AlBi2GaSn (space group P4_2/mmc, No. 131) was studied in PBEsol+D3(BJ) (remark: doubtful: it includes the strain energy of another functional's geometry), where its ΔE vs. P4/nmm order equals -6.864 meV atom⁻¹.